HSE06 run on K2Te3 (space group Pnma) finished: theoretical energy gap = 1.26 eV
HSE06 run on Ag3ReI2Cl6 (space group C2/m) finished: theoretical energy gap = 0.00 eV